Calculated properties

According to derived from the RPA on the spins' coupling (on r2SCAN+U's orbitals), CaCuF4 [I4/mcm] (remark: too small to rank the orders) has a lead of the best antiparallel order over parallel spins by the RPA of -0.7 meV per magnetic atom.